Simulation summary

Hf2TiN (space group Immm, orthorhombic); PET-OMat-S (machine-learned potential); unit-cell volume 130.8 Å³; number of formula units Z 2; volume per atom 16.35 Å³
TiMoCN (space group I-4m2); vdW-DF3-opt1; unit-cell volume (Z = 4) 157.9 Å³